BEEF-vdW gives ZnNbI4 [C2/m, #12] a conventional cell volume of 429.3 Å³, a number of atoms in the cell of 12 and a volume per atom of 35.78 Å³.
DFT (r2SCAN) gives OsHfSi [P-62m, #189] a volume of the unit cell (Z = 3) of 140.4 Å³.
DFT (r2SCAN) gives Pt2Re2Ta5 [I4/mmm, #139] a conventional cell volume of 299.3 Å³ and a number of atoms in the cell of 18.
DFT (r2SCAN) predicts that zinc-blende InP [F-43m] has a volume of the conventional unit cell of 206.1 Å³ and a number of formula units Z of 4.
DFT (r2SCAN) gives YKO2 [P63/mmc, #194] a unit cell volume of 128.1 Å³ and a number of atoms in the cell of 8.
DFT (LDA) gives ZrNaO3 [C2/m, #12] a unit cell volume (Z = 4) of 256.5 Å³.
SevenNet-0 (machine-learned potential) gives SrCdNF [R3m, #160] (remark: doubtful: it relaxed to a cell whose proportions differ from the given one's by over 8%) a volume of the unit cell (hexagonal axes) of 232.4 Å³, a number of formula units Z of 3 and a volume per atom of 19.37 Å³.
r2SCAN+rVV10 gives In2Po2Te [R3m, #160] a cell volume V (hexagonal axes) of 536.1 Å³ and a number of atoms in the cell of 15.
PET-OMat-S (machine-learned potential) predicts that PdIrHf2Si2 [Pmc21, #26] has a cell volume V (Z = 2) of 193.1 Å³.
DFT (r2SCAN) predicts that Sn6NaAs7 [R-3, #148] has a unit cell volume (hexagonal axes, 42 atoms) of 992.5 Å³.
DFT (r2SCAN) predicts that HfBaAs2O8 [C2/m, #12] has a volume of the unit cell (24 atoms) of 381.3 Å³.
DFT-PBEsol predicts that ordered Cd0.75Hg0.25Te [Pm-3m, #221] has a volume of the conventional unit cell (8 atoms) of 216.0 Å³.
SevenNet-0 (machine-learned potential) predicts that MnFe5Pt6 [Cmmm] (remark: not the ground state) has a unit-cell volume of 332.9 Å³ and a number of atoms in the cell of 24.
DFT (r2SCAN) predicts that ScLaSr2O5 [C2/c, #15] has a unit cell volume (Z = 8) of 1117 Å³ and a volume per atom of 15.51 Å³.
DFT (r2SCAN) predicts that AgRe3 [Cmmm, #65] has a cell volume of 124.0 Å³, a number of formula units Z of 2 and a volume per atom of 15.50 Å³.
HSE06+D3 gives GaCdKAs2 [Pnma, #62] a cell volume of 483.4 Å³ and a number of formula units Z of 4.
DFT (r2SCAN) predicts that GaHg3Na4 [R-3m, #166] has a conventional cell volume (hexagonal axes, 48 atoms) of 1087 Å³ and a volume per atom of 22.65 Å³.
DFT (r2SCAN) gives La2Mn2O5 [Pbam] a unit cell volume of 231.4 Å³ and a number of atoms in the cell of 18.
PET-OMat-S (machine-learned potential) predicts that AlAgNiCo [Pmm2, #25] has a unit cell volume (4 atoms) of 53.08 Å³.
r2SCAN+rVV10 predicts that Y4SnTeSe2 [P2/m] has a unit cell volume of 212.7 Å³, a number of formula units Z of 1 and a volume per atom of 26.59 Å³.
DFT (r2SCAN) gives Al4Mg2Si5O18 [P1, #1] a cell volume of 776.0 Å³, a number of formula units Z of 2 and a volume per atom of 13.38 Å³.
r2SCAN+rVV10 predicts that GaC3N5 [Pnma, #62] has a volume of the unit cell (Z = 4) of 535.7 Å³.
HSE06+D3(BJ) gives GaAlSSe2 [Cm, #8] a volume of the unit cell of 209.4 Å³ and a number of formula units Z of 2.
SevenNet-0 (machine-learned potential) predicts that ordered Sn0.5Ge0.5Se0.125S0.125Te0.75 [P-1, #2] has a unit cell volume (16 atoms) of 456.7 Å³.